Crystal & Symmetry & Functional & Result \\
\hline
Ti2Ni3Si & P63/mmc & PBE & volume of the conventional unit cell (12 atoms) 152.0 Å³; volume per atom 12.67 Å³ \\
Ca4RhAg & P4/mmm & r²SCAN & cell volume V 178.1 Å³; number of formula units Z 1 \\
rocksalt potassium hydride & - & PBE & cell volume 185.7 Å³; number of formula units Z 4 \\
Mg2PtSn & P4/mmm & r²SCAN & conventional cell volume (Z = 1) 76.79 Å³; volume per atom 19.20 Å³ \\
rocksalt potassium bromide & Fm-3m & PBEsol & unit cell volume 281.7 Å³; number of formula units Z 4 \\
Pb3Zn2Te5 & I-4m2 & r²SCAN & unit cell volume 776.4 Å³; number of atoms in the cell 20; volume per atom 38.82 Å³ \\
K2AgGeBr6 & P21/c & r2SCAN+rVV10 & volume of the conventional unit cell 588.0 Å³; number of atoms in the cell 20 \\
SnC (tin carbide) & P3m1 & PBE & conventional cell volume 163.5 Å³; number of formula units Z 5 \\
C18H24CuN2O16S2 & P-1 & r2SCAN+rVV10 & unit-cell volume 574.6 Å³; number of atoms in the cell 63 \\
Pt2CuAgGa4 & Pm & MACE-MPA-0 (machine-learned potential) & cell volume V 133.6 Å³; number of formula units Z 1 \\
PbThO3 & P21/m & r²SCAN & cell volume 350.0 Å³; number of atoms in the cell 20; volume per atom 17.50 Å³ \\
La2FeScO6 & P4/mmm & PBEsol & volume of the unit cell (10 atoms) 120.2 Å³ \\